Computed values

With LDA, we obtain for the point defect Br_S (site 1 of 3) in Ag3AsS4 (space group No. 31) (1 in 16) a net spin moment of the cell of 0.926 μB and a largest spin moment on one atom of 0.186 μB.